First-principles data

Sc12Os3Br16 (space group P-1), 189Os Mössbauer spectrum by r²SCAN+rVV10 → ⟨δ⟩ relative to a ¹⁸⁹Ir Mössbauer source -1.81 mm/s